r²SCAN gives CuSb2Y [P4/nmm] a DOS at E_F with SOC of 0.29 per eV per atom.
r2SCAN+U gives NiO7P2Zn [P-1] an effective mass of electrons at an angle of 3° to [1−11] of 38 m_e.
r2SCAN+rVV10 gives I-42m Cu2ZnGeS4(001) on Cm AlGa3N4(010) [wurtzite (11-20)] an ideal work of separation (W_sep) of 1.26 J m-2, a shortest interfacial contact distance of 1.94 angstrom and a dipole-induced potential shift at the interface of -0.574 eV.
r²SCAN predicts that Sr3Cu2Cd2P4 [P-3m1] has a r2SCAN gap without SOC of 0.51 eV.
r2SCAN shifted to the HSE06 gap gives orthorhombic BaSi2 [Pnma] a calculated absorption onset relative to the band gap of 0.15 eV, a direct-transition absorption onset at α = 10 × 10⁴ cm⁻¹ of 1.77 eV, a coefficient of direct absorption for 589 nm light of 19 per μm and an ideal PCE at 0.5 μm absorber thickness (direct transitions only) of 28.4 %.
r2SCAN+rVV10 and r2SCAN predicts that InP (indium phosphide) [P42/mnm] has a band center of the strongest IR absorption of 267 cm^-1, an integrated IR intensity (strongest peak) of 267 km/mol, a summed IR intensity ΣI_IR of 736 km/mol and a highest polar longitudinal optical phonon frequency of 359 cm^-1. When InP (F-43m) is measured, the zone-centre LO phonon is 43 meV (300 K).
HSE06 predicts that N2VZr2 [C2/m] has a calculated energy band gap of 0.00 eV.
r2SCAN+U shifted to the HSE06 gap gives Cs2F12Ni3Pd [R-3m] a calculated absorption onset relative to the band gap of 0.05 eV, a direct-transition absorption onset at α = 10 × 10⁴ cm⁻¹ of 3.12 eV, a coefficient of direct absorption for 589 nm light of 1.6 per μm and an ideal PCE at 0.5 μm absorber thickness (direct transitions only) of 24.1 %.
r²SCAN gives AuEu [Pnma] a shear modulus G of 20.7 GPa, a Young's modulus of 54.8 GPa, a Poisson's ratio σ of 0.32, a density of 10.7 g/cm^3, a bulk modulus under hydrostatic loading of 51.4 GPa and a universal anisotropic index of 0.43.
HSE06 predicts that AgBaCd2Si [I4mm] has a formation energy from the elements of -0.27 eV atom⁻¹.
r2SCAN+rVV10 predicts that La8NS3Se4 [R-3m] has a compression modulus of 82 GPa.
r2SCAN with spin–orbit coupling gives C5H5N2NaO4 [P-1] an undoped conductivity σ divided by scattering time τ at 900 K of 3.4e-05 ×10¹⁸ per Ω m s.
r²SCAN gives B2Rh3Y [P6/mmm] an electrical resistivity at 300 K of 31.0 uOhm cm.
r²SCAN predicts that Ti3W [Fm-3m] has a calculated electronic band gap E_g with SOC included of 0.00 eV.
r2SCAN with HSE06 band edges predicts that antisite N on the S sublattice (N_S) in Ca(SCN)2 (calcium thiocyanate) [C2/c] has a free-to-bound emission linewidth at 300 K (electron capture in charge state 0) of 0.58 eV.
r²SCAN predicts that alpha-magnesium sesquicarbide has a frequency of the most intense Raman mode of 1216 cm^-1, an area fraction of the most intense Raman line in per cent of 47, a scattering efficiency per unit path length and solid angle of the strongest Raman peak of 820 ×10⁻⁹ per cm per sr, a summed Raman efficiency ΣS_i (all peaks) of 1700 ×10⁻⁹ per cm per sr and an average electronic permittivity ε_el of 5.14.
r²SCAN predicts that RbNaHgF6 [P312] has a magnetisation μ_0M of 0.13 T.
PBEsol+U predicts that YVS4 [I41/a] has a directional harmonic mean hole mass ⟨1/m_h*⟩⁻¹ of 1.202 m_e.
r2SCAN shifted to the HSE06 gap predicts that Sn3SbF9 [Pbcm] has a zero-frequency electronic refractive index of 1.78, an ε_inf of 3.16, a 589 nm refractive index of 1.82, a birefringence in the long-wavelength limit of 0.079, a birefringence at 589 nm of 0.095 and an Abbe value of 23.
r2SCAN+U+rVV10 predicts that F8OW2 [P1] has a Curie-Weiss temperature θ_CW of -233 K.
r²SCAN gives Fe2Ir6Rh [P-1] a plasma energy ħω_p of 2.65 eV, an RMS Fermi velocity of 2.02 ×10⁵ m/s, a bulk resistivity × electron mean free path of 15.4 ×10⁻¹⁶ Ω m², a lowest plasma frequency ω_p of 2.48 eV, a maximum plasma frequency of 2.80 eV and a best-axis ρλ of 14.1 ×10⁻¹⁶ Ω m².
r2SCAN+U predicts that O9Sr2V3 [P21/c] has a C46 of 1.5 GPa.
r2SCAN with HSE06 band edges predicts that Li incorporated on the Ca sublattice (Li_Ca) in Ca2O10Si2SnTi [P-1] (in the growth that favours it most) has a defect formation enthalpy with the Fermi energy at midgap of 0.73 eV.
mBEEF gives Li2RuZr3 [P4/mmm] a density of states within about 0.4 eV of the Fermi energy of 0.915 states/eV per atom.
HSE06 predicts that Cl incorporated on the O site (Cl_O) in amorphous Si40N40O20 (mean over sites) (remark: this method failed its lab check in oxides; a learned potential made the glass) has a (+1/0) donor level above the valence band of 3.13 eV, a (+1/0) donor level below the conduction band of 1.56 eV, a (0/-1) acceptor level above the valence band of 2.58 eV, a (0/-1) acceptor level below the conduction band of 2.11 eV, a (+1/-1) transition level above the valence band of 2.85 eV and a (+1/-1) transition level below the conduction band of 1.83 eV.
PBEsol predicts that Nb5V [C2/m] has a minimum optical phonon frequency ω_min at the Γ point (imaginary modes negative) of 119.1 cm^-1.
r²SCAN predicts that Mn4Co11Ga5 [R-3m] has a magnetic moment of 0.00 μB per atom.
r2SCAN+rVV10 gives C5H9CdClN2S3 [P-1] an effective mass of electrons of 4.30 m_e.
r²SCAN predicts that CoCuLa2N [P4/mmm] has a real part of the dielectric function at 633 nm of 0.15 and an imaginary part of the dielectric function at 633 nm of 17.
r²SCAN predicts that VMoCoAgZnSi [P-1] has a density of 8.34 g/cm^3, an E_compound − E_competing phases of 82 meV atom⁻¹, a cohesive energy of 4.25 eV atom⁻¹ and a total DOS at the Fermi energy of 0.55 per eV per atom.
r2SCAN with spin–orbit coupling gives holes in ScNbO4 [C2/m] (remark: The holes are so heavy that they may hop rather than move in bands, which the calculation assumes) a thermoelectric power at 900 K and a carrier density of 1e+18 cm⁻³ of 888 μV/K, a thermoelectric power at 900 K and a carrier density of 1e+19 cm⁻³ of 690 μV/K, a thermoelectric power at 900 K and a carrier density of 1e+20 cm⁻³ of 491 μV/K and a thermoelectric power at 900 K and a carrier density of 1e+21 cm⁻³ of 292 μV/K.
HSE06 gives the O-O pair (O_N–O_N) in beta-silicon nitride a complex binding energy (isolated defects minus complex) for O_N^{+1} + O_N^{+1} -> (O_N-O_N)^{+2} of -0.54 eV.